| Formula | Symmetry | Method | Result |
|---|---|---|---|
| F5 O2 Sn2 Ta1 | P1̄ | r²SCAN+rVV10 | unit cell volume 314.0 Å³; number of atoms in the cell 20; volume per atom 15.70 Å³ |
| AgHfGe2O7 | C2 | r²SCAN | unit cell volume (Z = 2) 290.4 Å³ |
| ZnCd3Te4 | Amm2 | bond-order (force field) | unit cell volume 551.9 Å³; number of formula units Z 2 |
| Al1 Co2 Pt1 | I4̄m2 | MACE-MPA-0 (machine-learned potential) | unit cell volume (8 atoms) 102.2 Å³ |